Calculated properties

PBEsol run on calcium platinum rhodium silicide Ca2PtRhSi2 in P21/m, +1.5% equibiaxial strain in (001) finished: density of states within about 0.4 eV of the Fermi level = 0.528 states/eV per atom, energy relative to the unstrained cell = 3.072 meV/atom, mean in-plane stress, positive in tension = 1.758 GPa